Compound	Symmetry	System	Method	Remark	Adsorption energy of COOH calculated with the RPBE functional [eV]	Adsorption energy of HCOO calculated with the RPBE functional [eV]	RPBE adsorption energy difference (COOH minus HCOO) [eV]
Mn2CoSn	Imm2	(112) surface	RPBE	relaxed again to an a axis 9% longer than its try's	-0.78	-1.39	0.61